Computed values

Within HSE06 with spin–orbit coupling, hole transport in RbLaS2 (space group R-3m) is found to have a highest power factor normalised by the relaxation time at 300 K of 18 ×10¹⁰ W/(m K² s), a highest power factor normalised by the relaxation time at 600 K of 37 ×10¹⁰ W/(m K² s) and a highest power factor normalised by the relaxation time at 900 K of 49 ×10¹⁰ W/(m K² s).
Within r2SCAN+rVV10, Li3NbSe4 (space group Pmn2_1) is found to have a zz component of the Nb electric-field-gradient tensor in its principal axis system of 1.05 ×10²¹ V/m², a (V_xx − V_yy)/V_zz at the Nb site of 0.60, an absolute value of eQV_zz/h at the niobium nucleus of 8.13 MHz and a highest Nb NQR frequency of 1.31 MHz.
Ni2NbSn (space group P63/mmc) was studied in r²SCAN, where its bare intraband plasma frequency ħω_p equals 2.79 eV, its lowest principal unscreened plasma frequency equals 2.65 eV, its lowest bulk plasmon energy equals 16.28 eV, its percentage of solar radiation absorbed by an opaque slab equals 47 %, its fraction of daylight transmitted by a 10-nm-thick film equals 15 % and its spectral width of the indefinite-permittivity range equals 0.00 eV.
an Ag(111)/Y3TaO7(110) junction was studied in r2SCAN+rVV10 (remark: this method failed a lab check: work of separation), where its work of separation W_sep equals 0.956 J/m².
SnC5Si2 (space group I-4) was studied in DFT-LDA, where its average electron effective mass equals 0.68 m0.
Hole transport in ScTaIr2Sb2 (space group Pmn2_1) was studied in HSE06 with spin–orbit coupling, where its highest power factor normalised by the relaxation time at 300 K equals 5.9 ×10¹⁰ W/(m K² s), its highest power factor normalised by the relaxation time at 600 K equals 12 ×10¹⁰ W/(m K² s) and its highest power factor normalised by the relaxation time at 900 K equals 18 ×10¹⁰ W/(m K² s).
Within r2SCAN shifted to the HSE06 gap, Na6HgF8 (space group Fm-3m) is found to have a long-wavelength refractive index of 1.41, an optical permittivity ε_opt of 2.00, a refractive index at 589 nm of 1.43, a reciprocal dispersive power of 58, a direct absorption onset at α = 1 μm⁻¹ of 6.12 eV and a calculated onset energy in excess of the band gap E_g of 1.11 eV.
IrCu4Ag (space group P3m1) (+3% uniaxial strain along [11-20], other dimensions held) was studied in r²SCAN, where its E(ε) − E(0) equals 8.654 meV atom⁻¹ and its uniaxial stress (+ tensile, − compressive) equals 6.837 GPa.
Within r2SCAN+U, ZnMnF4 (space group P2_1/c) (T = 300 K) is found to have a cubic-to-harmonic force ratio in percent at classical thermal displacements of 22, a Γ_4ph as a percentage of Γ_total for heat-carrying phonons of 13 and a Wigner coherence term as a percentage of total κ_L of 12.
Y5Ru4Ag (space group P4/mmm) was studied in r²SCAN (remark: metallic, and in good metals electrons carry most of the heat), where its B/G equals 2.32, its longitudinal wave speed c_L equals 4.54 km s⁻¹, its transverse sound velocity equals 2.38 km s⁻¹, its average speed of sound equals 2.66 km s⁻¹, its Debye temperature equals 290 K and its minimum phonon thermal conductivity equals 0.69 W/m-K.
ScAgGa2 (space group Cmcm) was studied in r²SCAN, where its worst-axis ρ_0λ equals 18.7 ×10⁻¹⁶ Ω m².
Within GGA-PBEsol, Pt7Ni4 (space group P-1) is found to have a mean density of states in a window of roughly ±0.4 eV centred on E_F of 1.480 states/eV per atom, a spin polarization P close to the Fermi level of -33.40 %, a Voigt–Reuss–Hill shear modulus of 87.50 GPa, a Hill-averaged Young's modulus of 235.7 GPa, a maximum site-projected spin moment of 0.752 Bohr magnetons and an isotropic Poisson ratio (VRH) of 0.347.
Ta0.52Y0.37Si0.11O2.08 glass was studied in r2SCAN+rVV10 (remark: a learned potential made the glass), where its high-frequency relative permittivity (ε_∞) equals 3.95 and its ε_static equals 18.1.
Within HSE, Dy on Na's site in Na2HfSi2O7 (space group P-1) (site 2i at 0.26 0.15 0.51) (remark: further charges may be stable; 4f levels left out) is found to have a trap level E_t − E_v (0/2+) of 5.60 eV and a trap depth E_c − E_t (0/2+) of 0.88 eV.
Within r2SCAN+rVV10 with HSE06 band edges, a HfNCl/In2Se3-tet heterobilayer (remark: this method failed a lab check: barrier for holes) is found to have a hole barrier from the bottom layer into the top layer of 1.991 eV.
Within r2SCAN with spin–orbit coupling, Cs2Se3 (space group Cmc2_1) (remark: The undoped crystal's own electrons and holes change the coefficient by 10 μV/K or more up to 10¹⁹ per cm³ at 900 K, and the second set's often at heavier doping and lower temperature too. Those values, of which some even have their sign reversed, hang on the gap, and on giving electrons and holes the same relaxation time. r2SCAN usually makes a gap too narrow. HSE06 gives these bands a gap of 1.63 eV) is found to have a thermopower S (undoped, T = 600 K) of -785 uV/K and a thermopower S (undoped, T = 900 K) of -573 uV/K.
Within PBEsol+DMFT, Heusler MnCo2Si is found to have a largest paramagnetic-state d-shell local moment at long times of 3.302 Bohr magnetons and a largest instantaneous d-shell moment m_inst of 3.501 Bohr magnetons.
As vacancy in In4AsP3 (space group Amm2) (in the growth that favours it most) was studied in r2SCAN+rVV10 with HSE06 band edges (remark: further charges may be stable), where its defect formation energy at mid-gap equals 1.63 eV.
Pb2LaSbO6 (space group R-3) was studied in r²SCAN, where its zz component of the Pb electric-field-gradient tensor in its principal axis system equals -14.4 ×10²¹ V/m², its (V_xx − V_yy)/V_zz at the Pb site equals 0.00, its zz component of the La electric-field-gradient tensor in its principal axis system equals 18.7 ×10²¹ V/m², its (V_xx − V_yy)/V_zz at the La site equals 0.00, its absolute value of eQV_zz/h at the lanthanum nucleus equals 93.0 MHz and its highest La NQR frequency equals 19.9 MHz.
CdPb3Se2STe (space group Cm) was studied in PET-OMAD-S (machine-learned potential) (remark: without LO-TO splitting), where its ω_max(Γ) equals 271 cm-1.
Within r²SCAN, Pd2AuBi (space group P4/mmm) is found to have a zz component of the Pd electric-field-gradient tensor in its principal axis system of -0.85 ×10²¹ V/m², a (V_xx − V_yy)/V_zz at the Pd site of 0.00, an absolute value of eQV_zz/h at the palladium nucleus of 13.6 MHz, a highest Pd NQR frequency of 4.09 MHz, a zz component of the Bi electric-field-gradient tensor in its principal axis system of 8.92 ×10²¹ V/m² and a (V_xx − V_yy)/V_zz at the Bi site of 0.00.
Within r²SCAN, La3YN4 (space group Pm-3m) is found to have a zz component of the La electric-field-gradient tensor in its principal axis system of 0.20 ×10²¹ V/m², a (V_xx − V_yy)/V_zz at the La site of 0.00, an absolute value of eQV_zz/h at the lanthanum nucleus of 1.02 MHz, a highest La NQR frequency of 0.218 MHz and a zz component of the Y electric-field-gradient tensor in its principal axis system of 0.00 ×10²¹ V/m².
Cd2ZnO3 (space group Imm2) was studied in r²SCAN, where its lattice vibrational free energy at 50 K equals 50 meV atom⁻¹, its lattice vibrational free energy at 100 K equals 47 meV atom⁻¹, its lattice vibrational free energy at 200 K equals 31 meV atom⁻¹, its lattice vibrational free energy at 600 K equals -105 meV atom⁻¹ and its lattice vibrational free energy at 1000 K equals -311 meV atom⁻¹.
TaNbZn4Ga2 (space group P4/mmm) was studied in r²SCAN, where its cell volume per atom equals 14.9 Å^3/atom.
Sr2Pd5Cu2Sb (space group P4/mbm) was studied in r²SCAN, where its R(450 nm) equals 51 %, its R(550 nm) equals 55 %, its R(633 nm) equals 56 % and its R(650 nm) equals 56 %.
O on S's site in RbPt2S3 (space group R-3m) (in the growth that favours it most) was studied in r2SCAN with HSE06 band edges, where its charge-state +1 formation energy (E_F at the VB maximum) equals 1.77 eV, its charge-state 0 formation energy (E_F at the VB maximum) equals 1.60 eV, its charge-state -1 formation energy (E_F at the VB maximum) equals 3.74 eV and its charge-state -2 formation energy (E_F at the VB maximum) equals 6.07 eV.
Within r²SCAN, Y3AgGa12 (space group P4/mmm) is found to have a d_NN(Ga–Ga) of 2.81 angstrom, an Ag–Ga nearest-neighbor distance of 2.84 angstrom and an Y–Ga nearest-neighbor distance of 2.97 angstrom.
Within r2SCAN+rVV10, a FeCo(110)/BaH2(100) junction is found to have a shortest interfacial contact distance of 1.68 angstrom and an interface dipole Δ of 2.21 eV.
Within r²SCAN, Hf3Zr3NiSn2 (space group P-62m) is found to have an ε′(633 nm) of 0.70 and an imaginary part of the dielectric function at 633 nm of 18.
wolframite-type magnesium tungsten oxide was studied in AMSET without the carriers' screening of phonons (r2SCAN's bands fitted to HSE06's, with spin-orbit coupling), where its polar optical phonon (POP) fraction of intrinsic hole scattering at 900 K equals 97 %, its p-type power factor anisotropy at 900 K (AMSET, best-axis peak over worst-axis value at the same doping) equals 2.1, its (S²σ)_max for hole doping along the highest-PF axis (AMSET, T = 900 K) equals 3.7 μW/(cm K²), its p-type conductivity at p = 10¹⁹ cm⁻³ and 900 K (AMSET) equals 0.00 S/cm and its hole drift mobility μ computed using AMSET at a carrier density of 10¹⁹ cm⁻³ and 900 K equals 0.0 cm2/V·s.
BaYbAsBr (space group R3m) was studied in r2SCAN+rVV10, where its Bader partial charge averaged over Ba sites equals 1.30 e, its Bader partial charge averaged over Yb sites equals 1.47 e, its Bader partial charge averaged over As sites equals -1.88 e and its Bader partial charge averaged over Br sites equals -0.88 e.
Within HSE, the (0001) face of CdI2-type nickel(IV) oxide (top layer O, then Ni, from the bulk band edges) is found to have a surface electron affinity of 6.92 eV.